Within r2SCAN+rVV10, trigonal Rb3AgSn2Cl9 in P-3m1, No. 164 is found to have a conventional cell volume of 448.1 Å³, a number of atoms in the cell of 15 and a volume per atom of 29.87 Å³.

Hf2N2Se in P63/mmc was studied in SevenNet-l3i5 (machine-learned potential), where its unit-cell volume (10 atoms) equals 150.5 Å³ and its volume per atom equals 15.05 Å³.

tetragonal MgRu2S3 in I4/mmm, No. 139 was studied in r2SCAN meta-GGA, where its unit-cell volume (Z = 2) equals 232.9 Å³.

orthorhombic rhenium(VII) oxide (Re2O7) in P2_12_12_1, No. 19 was studied in DFT (PBE) (remark: it relaxed far from the starting structure), where its unit cell volume (72 atoms) equals 1230 Å³.